Q: What does G0W0 from PBE give for Pb2Nb2O15Se4 (C2/c) (r2SCAN-optimized structure)?
A: The theoretical VBM–CBM gap is 4.5 eV.
In experiments on Pb2Nb2O15Se4 (monoclinic), the band gap is 3.15 eV.